DFT results

Crystal	Space group	Method	Result
intermetallic Ti₂RhGa	P4/mmm, No. 123	r²SCAN	energy above hull 67 meV/atom; cohesive energy 5.05 eV/atom; states at Fermi level 0.81 per eV per atom; unenhanced Sommerfeld coefficient 7.68 mJ/(mol K²); density 7.37 g/cm³
MgPdPtAu	Pmmm	r²SCAN	energy above hull 29 meV/atom; cohesive energy 4.28 eV/atom; states at Fermi level 0.51 per eV per atom; unenhanced Sommerfeld coefficient 4.80 mJ/(mol K²); density 13.75 g/cm³; formation energy with spin-orbit coupling -0.544 eV/atom
Ca₁₀Sb₄O₃	I4/mmm, No. 139	r²SCAN	energy above hull 81 meV/atom; cohesive energy 4.16 eV/atom; states at Fermi level 0.36 per eV per atom; unenhanced Sommerfeld coefficient 14.4 mJ/(mol K²); density 3.89 g/cm³; formation energy with spin-orbit coupling -1.829 eV/atom
ZrIn	P4/mmm	r²SCAN	energy above hull 0.0 meV/atom; cohesive energy 4.48 eV/atom; states at Fermi level 0.58 per eV per atom; unenhanced Sommerfeld coefficient 2.72 mJ/(mol K²); density 7.80 g/cm³
intermetallic Pd₅CuAu₄	P4/mmm, No. 123	r²SCAN	energy above hull 14 meV/atom; cohesive energy 3.91 eV/atom; states at Fermi level 0.49 per eV per atom; unenhanced Sommerfeld coefficient 11.6 mJ/(mol K²); density 14.75 g/cm³; formation energy with spin-orbit coupling -0.108 eV/atom
intermetallic CaAg₂In₅	Immm, No. 71	r²SCAN	energy above hull 59 meV/atom; cohesive energy 2.68 eV/atom; states at Fermi level 0.33 per eV per atom; unenhanced Sommerfeld coefficient 6.24 mJ/(mol K²); density 7.05 g/cm³
ordered Ta₀.₅Nb₀.₅S₂	P6̄m2, No. 187	r²SCAN+rVV10	energy above hull 7 meV/atom; states at Fermi level 0.42 per eV per atom; unenhanced Sommerfeld coefficient 3.00 mJ/(mol K²); density 5.62 g/cm³; formation energy with spin-orbit coupling -1.212 eV/atom
lanthanum nickel indium boride (La₄Ni₂InB₆)	R3̄m, No. 166	r²SCAN	energy above hull 21 meV/atom; cohesive energy 5.49 eV/atom; states at Fermi level 0.31 per eV per atom; unenhanced Sommerfeld coefficient 9.5 mJ/(mol K²); density 6.86 g/cm³